Compound & Space group & System & Functional & Remark & Result \\
\hline
monoclinic Y$_4$AuAsTe$_2$ & P2/m, No. 10 & - & r²SCAN+rVV10 & - & 46 component of the elastic stiffness tensor in Voigt notation 20.8 GPa \\
anatase (titania) & - & - & DFT (r2SCAN) & - & ΔE(VB1–VB2) 0.00 eV \\
HfNiSi3 & Cmmm & - & DFT (r2SCAN) & - & size of the Ni NMR quadrupolar coupling C$_Q$ 5.02 MHz; highest ν$_{NQR}$(Ni) 2.52 MHz \\
MgIrGe & P4/nmm & - & DFT (r2SCAN) & - & Ir-5d N(E$_F$) per eV per Ir atom 0.40; Ge-4s N(E$_F$) per eV per Ge atom 0.056; Ge-4p N(E$_F$) per eV per Ge atom 0.47 \\
ScInO3 & P63/mmc & holes & r²SCAN + spin-orbit coupling & - & thermoelectric power (TEP) at 600 K with doping of 1e+18 per cubic centimetre 851 uV/K; thermoelectric power (TEP) at 600 K with doping of 1e+19 per cubic centimetre 653 uV/K; thermoelectric power (TEP) at 600 K with doping of 1e+20 per cubic centimetre 455 uV/K; thermoelectric power (TEP) at 600 K with doping of 1e+21 per cubic centimetre 259 uV/K \\
orthorhombic Ni$_5$Pt$_6$Ge & Immm, No. 71 & - & DFT (r2SCAN) & - & worst-axis ρ$_{0λ}$ 12.0 ×10⁻¹⁶ Ω m²; degree of transport spin polarisation 61 % \\
Co2S3 & R-3 & - & DFT (r2SCAN) & - & ⟨V$_{Bader}$⟩(Co) 9.2 Å3; ⟨V$_{Bader}$⟩(S) 18.6 Å3 \\
trigonal ordered Ge$_{0.125}$Si$_{0.875}$O$_2$ & P3$_1$21, No. 152 & holes & r²SCAN + spin-orbit coupling & The holes are so heavy that they may hop rather than move in bands, which the calculation assumes & thermoelectric power (TEP) at 900 K with doping of 1e+18 per cubic centimetre 888 uV/K; thermoelectric power (TEP) at 900 K with doping of 1e+19 per cubic centimetre 690 uV/K; thermoelectric power (TEP) at 900 K with doping of 1e+20 per cubic centimetre 492 uV/K; thermoelectric power (TEP) at 900 K with doping of 1e+21 per cubic centimetre 295 uV/K \\
Heusler Ni$_2$TaGa & - & - & DFT (r2SCAN) & - & position of the reflectivity dip 700 nm; reflectance at the local minimum of the reflection spectrum 36 % \\
Sr$_2$Mg$_{0.25}$Ca$_{0.75}$WO$_6$ & I4/m, No. 87 & randomly mixed alloy & DFT (r2SCAN) & The cell didn't keep the structure that is given, since the atoms of one kind of site moved 0.35 Å together, so its values are those of a distorted form & mean atomic volume 13.5 Å³/atom \\
orthorhombic Gd$_3$FeO$_6$ & Cmc2$_1$, No. 36 & evaluated at temperature T = 300 K & r²SCAN+U & - & median mean free path of heat-carrying phonons 60 nm; median group velocity v$_g$ of the heat carriers 2.7 km s⁻¹; median lifetime of the phonons responsible for heat conduction 19 ps \\
monoclinic K$_3$Ba$_2$PaO$_6$ & C2/m, No. 12 & - & DFT (r2SCAN) & - & m*$_h$,b 3.2 mₑ; m$_h$* (7° from a) 3.7 mₑ; hole effective mass at 7 degrees from the direction perpendicular to the ab plane 8.2 mₑ \\
orthorhombic Hg$_4$MgSe$_2$Te$_3$ & Imm2, No. 44 & - & DFT (PBEsol) & - & wavenumber of the lowest-lying optical phonon at the Brillouin zone centre (negative if imaginary) 15.21 1/cm \\
orthorhombic La$_4$RuGa$_3$ & Pmm2, No. 25 & - & DFT (r2SCAN) & - & mean atomic volume 26.6 Å³/atom \\
tetragonal ZnMoO$_2$ & P4$_2$/mmc, No. 131 & temperature: 300 & Boltzmann equation in PET-OMat, on a structure that the potential relaxed and DFT didn't & - & ratio of coherences' conductivity κ$_C$ to total lattice thermal conductivity at 300 K (Boltzmann equation, machine-learned force field) 0.72 %; MLIP-BTE ratio of four-phonon to total scattering for heat-conducting modes at T = 300 K 11.6 %; phonon mean free path at which the normalized cumulative κ$_L$ reaches 0.5 (BTE with an MLFF, T = 300 K) 58.4 nm; MLIP lattice thermal conductivity in the a direction at 300 K from the phonon BTE 27.48 W/m-K; κ$_{lat}$ along the b axis at 300 K from the phonon Boltzmann equation with a machine-learned potential 27.48 W/m-K; lattice thermal conductivity along the c axis at 300 K (BTE, MLIP) 18.55 W/m-K \\
LaPt10Bi & Pmmm & - & DFT (r2SCAN) & - & La 5d electron count per atom (filled states) 2.0; occupied La 5d band center relative to the Fermi level -3.40 eV; La 4f electron count per atom (filled states) 0.2; occupied La 4f band center relative to the Fermi level -2.18 eV; Pt 5d electron count per atom (filled states) 8.9; occupied Pt 5d band center relative to the Fermi level -3.34 eV \\
tetragonal ReAl$_2$ & I4/mmm, No. 139 & - & DFT (r2SCAN) & - & ρ$_{calc}$ 9.25 g/cc; energy above the convex hull of competing phases 76 meV/atom; cohesive energy 5.20 eV/atom; total density of states (TDOS) at E$_F$ 0.45 per eV per atom \\
Pb2MgSSe2 & Imm2 & - & DFT-LDA & - & calculated direct gap E$_g$,dir 0.986 eV \\
tetragonal Ag2 Ce1 Cs1 F8 & #97 & - & DFT (r2SCAN) & - & m(Ag) 0.32 μB; m(F) 0.04 μB \\
AlGaP2 & Pmn21 & - & MACE-MPA-0 (machine-learned potential) & - & mixing enthalpy with respect to P42/mnm AlP and P42/mnm GaP 1.723 meV/atom \\
cubic Pt$_3$Bi$_2$Se$_2$ & I2$_1$3, No. 199 & - & DFT (r2SCAN) & has imaginary modes; without LO-TO splitting & ω$_{max}$(Γ) 223 1/cm \\
tetragonal Y$_2$Au$_4$Zn$_3$In & P$\bar{4}$m2, No. 115 & - & DFT (r2SCAN) & - & DOS(E$_F$) 0.47 per eV per atom \\
trigonal Zn$_4$SSe$_2$Te & P3m1, No. 156 & - & DFT-LDA & - & calculated direct gap E$_g$,dir 0.375 eV \\
orthorhombic Hf$_2$AlSi$_2$ & Immm, No. 71 & biaxial ε$_∥$ = +0.8%, (010) plane & DFT-LDA & - & density of states N(E) averaged over approximately E$_F$ ± 0.2 eV 0.416 states/eV per atom \\
orthorhombic Ag$_2$CuNi & Cmmm, No. 65 & m/n superlattice, m = 1, n = 1 & WC & - & formation energy 0.15 eV/atom \\
hexagonal Zr$_6$NiGa$_2$ & P$\bar{6}$2m, No. 189 & - & DFT (PBEsol) & without LO-TO splitting & ω$_{max}$(Γ) 221 1/cm \\
rhombohedral AuGaO$_2$ (01$\bar{1}$2) surface & R$\bar{3}$m, No. 166 & top layer O, then AuGa, from the bulk band edges & DFT (r2SCAN) & - & surface electron affinity 4.81 eV \\
orthorhombic lead bismuth niobate (PbBi$_2$Nb$_2$O$_9$) & Cmc2$_1$, No. 36 & - & DFT (r2SCAN) & - & 44 component of the elastic stiffness tensor in Voigt notation 17.5 GPa; 55 component of the elastic stiffness tensor in Voigt notation 56.7 GPa; 66 component of the elastic stiffness tensor in Voigt notation 54.9 GPa \\
tetragonal copper tungsten sulfide (Cu$_2$WS$_4$) & P$\bar{4}$2c, No. 112 & - & DD-r²SCANH with spin-orbit coupling & - & DD-r2SCANH minimum direct gap minus fundamental gap 0.23 eV \\
SrY2Ag3 & P4/mmm & - & DFT (r2SCAN) & - & ⟨V$_{Bader}$⟩(Sr) 21.3 Å3; ⟨V$_{Bader}$⟩(Y) 17.3 Å3; ⟨V$_{Bader}$⟩(Ag) 32.4 Å3 \\
rhombohedral Zr$_2$AuAl$_3$ & R$\bar{3}$m, No. 166 & - & DFT (r2SCAN) & - & absolute local spin moment on Zr including SOC 0.28 μB; total spin mag. moment incl. SO coupling 0.81 μB per formula unit \\
rhombohedral RbPt$_2$S$_3$ & R$\bar{3}$m, No. 166 & point defect Br$_{\mathrm{S}}$, optimal growth conditions for forming the defect & r²SCAN with HSE06 band edges & - & ΔE$_f$(q = +1) with the Fermi energy at the VBM 1.05 eV; ΔE$_f$(q = 0) with the Fermi energy at the VBM 2.28 eV; ΔE$_f$(q = -1) with the Fermi energy at the VBM 4.14 eV \\